compound & symmetry & system & theory & remark & result \\
\hline
Ba4Hf3O10 & I4/mmm, No. 139 & N-for-O substitution (NO), crystallographic site 4c, frac. coords. [0, 0.5, 0] & r²SCAN with HSE06 band edges & - & zero phonon line (electron capture at charge 0) 3.12 eV \\
Sr3MgPtO6 & R-3c & N on O's site & r²SCAN with HSE06 band edges & - & zero phonon line (electron capture at charge 0) 2.37 eV; relaxation energy (electron capture at charge 0) 0.78 eV; mean phonon energy (electron capture at charge 0) 55 meV; lower bound on the Huang Rhys factor (electron capture at charge 0) 14.2; emission peak if radiative (electron capture at charge 0) 1.59 eV \\
β-MgMoO4 & - & Li-for-Mg substitution (LiMg), 4g site at (0, 0.18, 0) & r²SCAN with HSE06 band edges & - & zero phonon line (electron capture at charge 0) 3.82 eV; relaxation energy (electron capture at charge 0) 1.49 eV; mean phonon energy (electron capture at charge 0) 57 meV; lower bound on the Huang Rhys factor (electron capture at charge 0) 26.3; classical barrier to nonradiative capture (electron capture at charge 0) 0.91 eV; emission peak if radiative (electron capture at charge 0) 2.33 eV \\
stibioclaudetite (SbAsO3) & - & vanadium-for-As substitution & r²SCAN+rVV10 with HSE06 band edges & - & zero phonon line (electron capture at charge +1) 2.51 eV; relaxation energy (electron capture at charge +1) 0.83 eV; mean phonon energy (electron capture at charge +1) 68 meV; classical barrier to nonradiative capture (electron capture at charge +1) 0.85 eV; emission peak if radiative (electron capture at charge +1) 1.68 eV; emission width at 300 K (electron capture at charge +1) 0.60 eV \\
spinel ZnAl2S4 & - & vacant Zn site (VZn) & r²SCAN with HSE06 band edges & - & zero phonon line (electron capture at charge +2) 1.95 eV; relaxation energy (electron capture at charge +2) 1.12 eV; emission peak if radiative (electron capture at charge +2) 0.83 eV; emission width at 300 K (electron capture at charge +2) 0.60 eV \\
BaTi2F10 & C2/c, No. 15 & La-for-Ba substitution (LaBa) & r²SCAN with HSE06 band edges & further charges may be stable; Its formation energy is below zero at every Fermi level, so either the crystal takes up this defect in bulk, or a competing phase that would limit it isn't listed & zero phonon line (hole capture at charge 0) 4.49 eV; relaxation energy (hole capture at charge 0) 1.31 eV; mean phonon energy (hole capture at charge 0) 65 meV; lower bound on the Huang Rhys factor (hole capture at charge 0) 20.2; classical barrier to nonradiative capture (hole capture at charge 0) 1.94 eV; emission peak if radiative (hole capture at charge 0) 3.18 eV \\
SrLaInO4 & Pca21 & In vacancy & r²SCAN with HSE06 band edges & further charges may be stable & zero phonon line (electron capture at charge -2) 2.80 eV; relaxation energy (electron capture at charge -2) 1.17 eV; mean phonon energy (electron capture at charge -2) 49 meV; lower bound on the Huang Rhys factor (electron capture at charge -2) 23.9; classical barrier to nonradiative capture (electron capture at charge -2) 0.57 eV; emission peak if radiative (electron capture at charge -2) 1.63 eV \\
monoclinic ZrO2 & - & Nb-for-Zr substitution (NbZr) & HSE06 & - & zero phonon line (hole capture at charge 0) 3.66 eV; relaxation energy (hole capture at charge 0) 0.91 eV; mean phonon energy (hole capture at charge 0) 80 meV; lower bound on the Huang Rhys factor (hole capture at charge 0) 11.4; classical barrier to nonradiative capture (hole capture at charge 0) 2.08 eV; emission peak if radiative (hole capture at charge 0) 2.75 eV \\
Ti3GeO8 & C222 & N on O's site, site 4g at 0 0.2 0 & r²SCAN with HSE06 band edges & further charges may be stable & zero phonon line (electron capture at charge 0) 2.35 eV; relaxation energy (electron capture at charge 0) 1.06 eV; mean phonon energy (electron capture at charge 0) 67 meV; lower bound on the Huang Rhys factor (electron capture at charge 0) 15.9; emission peak if radiative (electron capture at charge 0) 1.29 eV \\
YSnF7 & P21/c & Sn on Y's site & r²SCAN with HSE06 band edges & - & zero phonon line (hole capture at charge 0) 4.98 eV; relaxation energy (hole capture at charge 0) 1.71 eV; mean phonon energy (hole capture at charge 0) 58 meV; lower bound on the Huang Rhys factor (hole capture at charge 0) 29.4; classical barrier to nonradiative capture (hole capture at charge 0) 1.56 eV; emission peak if radiative (hole capture at charge 0) 3.27 eV \\
chalcopyrite Ga2AsP & - & vacant As site (VAs) & r²SCAN with HSE06 band edges & further charges may be stable & zero phonon line (electron capture at charge +1) 1.04 eV; relaxation energy (electron capture at charge +1) 0.38 eV; mean phonon energy (electron capture at charge +1) 16 meV; lower bound on the Huang Rhys factor (electron capture at charge +1) 23.8; classical barrier to nonradiative capture (electron capture at charge +1) 0.29 eV; emission peak if radiative (electron capture at charge +1) 0.66 eV \\
BaZnPF & P4/nmm, No. 129 & P antisite on the F site (PF) & r²SCAN with HSE06 band edges & further charges may be stable & zero phonon line (hole capture at charge -1) 0.96 eV; classical barrier to nonradiative capture (hole capture at charge -1) 0.10 eV \\